1. TaNiSi2 (Cmcm): DFT (PBEsol) (remark: doubtful: it relaxed to a cell whose proportions differ from the given one's by over 8%) volume of the unit cell (16 atoms) 215.0 Å³
2. Heusler InTiNi2: revTPSS volume of the unit cell (16 atoms) 219.5 Å³
3. Ga3In3As5Sb (Pm, #6): DFT (PBE) volume of the unit cell 332.2 Å³, number of formula units Z 1, volume per atom 27.69 Å³
4. AgRu8 (I4/mmm, #139): MACE-MPA-0 (machine-learned potential) volume of the unit cell (Z = 2) 257.6 Å³
5. Zn2SSe (Pmn2_1, #31): DFT (PBEsol) volume of the unit cell 165.8 Å³, number of formula units Z 2, volume per atom 20.72 Å³
6. RhMnAs (Pnma, #62): r2SCAN meta-GGA volume of the unit cell 181.0 Å³, number of formula units Z 4
7. W3NbTa2 (R-3m, #166): PET-OMAD-S (machine-learned potential) volume of the unit cell (hexagonal axes) 310.7 Å³, number of atoms in the cell 18, volume per atom 17.26 Å³
8. Ga2InScO6 (P3m1, #156): PET-OMat-S+D3(BJ) (machine-learned potential) volume of the unit cell (10 atoms) 117.8 Å³
9. Al2Ga2AuCo (R-3m, #166): DFT (PBE) volume of the unit cell (hexagonal axes, Z = 3) 309.3 Å³, volume per atom 17.18 Å³
10. OsRuCr (Ama2, #40): r2SCAN meta-GGA volume of the unit cell (12 atoms) 161.3 Å³
11. Zn3Pb3Se5Te (P3m1): DFT (PBEsol) volume of the unit cell (12 atoms) 356.0 Å³
12. FeLiGe (P2_1/m, #11): r2SCAN meta-GGA volume of the unit cell 87.30 Å³, number of formula units Z 2
13. Fe2Cu2TeO6 (C2/m, #12): PET-OMat-S (machine-learned potential) volume of the unit cell (22 atoms) 265.1 Å³
14. WNb2Si2 (P4/mbm, #127): r2SCAN meta-GGA volume of the unit cell 152.8 Å³, number of atoms in the cell 10, volume per atom 15.28 Å³
15. VNO2F6 (Cmmm, #65): DFT-LDA (remark: doubtful: it relaxed to a cell whose proportions differ from the given one's by over 8%) volume of the unit cell 208.5 Å³, number of atoms in the cell 20, volume per atom 10.42 Å³
16. Cu4LiI5 (R-3m): HSE06 hybrid DFT volume of the unit cell (hexagonal axes, 30 atoms) 733.5 Å³
17. MoTiS4 (P-6m2, #187): PBE+D3(BJ) volume of the unit cell (Z = 1) 106.4 Å³
18. CaScS2 (P63/mmc): PET-OMAD-S (machine-learned potential) volume of the unit cell 153.8 Å³, number of atoms in the cell 8
19. ordered CuAl0.5In0.5O2 (P2/m, #10): r2SCAN meta-GGA volume of the unit cell 93.88 Å³, number of atoms in the cell 8
20. ordered Si0.5Sn0.5 (R-3m, #166): HSE06 hybrid DFT volume of the unit cell (hexagonal axes) 650.1 Å³, number of atoms in the cell 24
21. Al5Ga2P4Sb3 (R3m, #160): DFT (PBEsol) volume of the unit cell (hexagonal axes, Z = 3) 1001 Å³
22. AuBa2As (Fm-3m, #225): HSE06 hybrid DFT volume of the unit cell 511.0 Å³, number of formula units Z 4, volume per atom 31.94 Å³
23. VNb15 (Cmmm, #65): DFT (PBEsol) volume of the unit cell (32 atoms) 550.9 Å³
24. ordered Ga0.25Al0.75N (P-43m, #215): MACE-MPA-0 (machine-learned potential) volume of the unit cell (8 atoms) 87.29 Å³, volume per atom 10.91 Å³